Computed values

We ran DFT-HSE06 on triclinic RuZn2Cl8 [P-1, triclinic] and found that its computed least direct gap is 1.84 eV.

When monoclinic SnCaS2 [P21/c, monoclinic] is calculated with DFT-HSE06, the computed least direct gap is 1.45 eV, the computed band gap with spin-orbit coupling is 1.29 eV and the computed least direct gap with spin-orbit coupling is 1.37 eV.

We ran r2SCAN+rVV10 on monoclinic Al2CuCl8 [P21/c, monoclinic] and found that its computed least direct gap is 1.24 eV.

We ran DFT-r2SCAN on CaCuTeF [P4/nmm] and found that its computed least direct gap is 2.25 eV and its computed band gap with spin-orbit coupling is 2.06 eV.

When tetragonal Sr3Si4 [P42/mnm, tetragonal] is calculated with DFT-HSE06, the computed least direct gap is 0.46 eV, the computed band gap with spin-orbit coupling is 0.37 eV and the computed least direct gap with spin-orbit coupling is 0.45 eV.

When Cs3RbPb5Po(CO3)4F4 [R3m] is calculated with DFT-HSE06, the computed least direct gap is 2.79 eV.

When monoclinic Ti2Cu2O5 [C2/m, monoclinic] is calculated with DFT-r2SCAN, the computed least direct gap is 1.27 eV.

When monoclinic RbGdN4H8 [C2/c, monoclinic] is calculated with DFT-HSE06, the computed least direct gap is 4.09 eV.

We ran DFT-HSE06 on monoclinic ZrCa2Si4O12 [P21/m, monoclinic] and found that its computed least direct gap is 6.95 eV and its computed band gap with spin-orbit coupling is 6.73 eV.

When CoPuF6 [R-3] is calculated with DFT-HSE06, the computed least direct gap is 2.48 eV.

When orthorhombic Sn2US4 [Pbam, orthorhombic] is calculated with r2SCAN+rVV10, the computed least direct gap is 0.93 eV.

We ran GW (G0W0 from r2SCAN) on monoclinic Bi2WO10Te2 [C2/c, monoclinic] and found that its computed least direct gap is 4.42 eV, its quasiparticle weight at valence top is 0.77, its quasiparticle weight at conduction bottom is 0.81, its computed band gap with spin-orbit coupling is 4.04 eV and its computed least direct gap with spin-orbit coupling is 4.16 eV.

As measured, OsS2 (Pa-3) has an optical gap of 2.0 eV (pyrite, polycrystal). We ran DFT-HSE06 on erlichmanite (OsS2) and found that its computed least direct gap is 1.15 eV, its computed band gap with spin-orbit coupling is 0.67 eV and its computed least direct gap with spin-orbit coupling is 0.75 eV.

When C10H11ClN3O4P [P-1] is calculated with r2SCAN+rVV10, the computed least direct gap is 2.96 eV.

We ran DFT-HSE06 on SrMg2N2 [P-3m1] and found that its computed least direct gap is 2.96 eV.

When TlAgScCl5 [C2/c] is calculated with r2SCAN+rVV10, the computed least direct gap is 3.12 eV and the computed band gap with spin-orbit coupling is 3.03 eV.

When Ca2Bi2Se5 [P-3m1] is calculated with r2SCAN+rVV10, the computed least direct gap is 1.20 eV and the computed band gap with spin-orbit coupling is 0.51 eV.

When triclinic MgFeC2O6 [P-1, triclinic] is calculated with GW (G0W0 from r2SCAN), the computed least direct gap is 4.41 eV, the computed band gap with spin-orbit coupling is 4.41 eV, the quasiparticle weight at valence top is 0.72 and the quasiparticle weight at conduction bottom is 0.73.

We ran DFT-HSE06 on orthorhombic NbAg3Se2S2 [Cmm2, orthorhombic] and found that its computed least direct gap is 2.69 eV and its computed band gap with spin-orbit coupling is 2.27 eV.

When K2Pt(CN)4Br2 [P21/c] is calculated with DFT-HSE06, the computed least direct gap is 3.19 eV, the computed band gap with spin-orbit coupling is 3.15 eV and the computed least direct gap with spin-orbit coupling is 3.15 eV.

When orthorhombic Al5Sb3Po3 [Pmm2, orthorhombic] is calculated with DFT-HSE06, the computed least direct gap is 0.86 eV, the computed band gap with spin-orbit coupling is 0.54 eV and the computed least direct gap with spin-orbit coupling is 0.64 eV.

We ran DFT-HSE06 on C12H12CdN12 [P-1] and found that its computed least direct gap is 5.75 eV and its computed band gap with spin-orbit coupling is 5.71 eV.

We ran DFT-HSE06 on monoclinic C7H18N2O6 [P21, monoclinic] and found that its computed least direct gap is 5.46 eV and its computed band gap with spin-orbit coupling is 5.43 eV.

When MgIn2Te4 [R-3m] is calculated with DFT-HSE06, the computed least direct gap is 0.99 eV, the computed band gap with spin-orbit coupling is 0.71 eV and the computed least direct gap with spin-orbit coupling is 0.71 eV.

We ran DFT-HSE06 on trigonal Th2N2S [P-3m1, trigonal] and found that its computed least direct gap is 2.61 eV, its computed band gap with spin-orbit coupling is 2.34 eV and its computed least direct gap with spin-orbit coupling is 2.57 eV.

We ran r2SCAN+rVV10 on RbNaPbO3 [C2/c] and found that its computed least direct gap is 1.59 eV.

We ran r2SCAN+rVV10 on tetragonal SnBa4P4 [P42/nmc, tetragonal] and found that its computed least direct gap is 0.63 eV and its computed band gap with spin-orbit coupling is 0.61 eV.

We ran DFT-HSE06 on monoclinic Ni4Li3SbO8 [C2/m, monoclinic] and found that its computed least direct gap is 3.29 eV and its computed band gap with spin-orbit coupling is 3.29 eV.

We ran r2SCAN+rVV10 on C4H11NO2S [Pmn21] and found that its computed least direct gap is 6.86 eV.

We ran DFT-HSE06 on monoclinic CdAg2GeTe2Se2 [C2, monoclinic] and found that its computed least direct gap is 0.80 eV.

When orthorhombic Rb2TeSe2 [Cmc21, orthorhombic] is calculated with DFT-HSE06, the computed least direct gap is 1.54 eV, the computed band gap with spin-orbit coupling is 1.42 eV and the computed least direct gap with spin-orbit coupling is 1.49 eV.

We ran DFT-HSE06 on tetragonal TcCs2IBr5 [I4mm, tetragonal] and found that its computed least direct gap is 2.37 eV.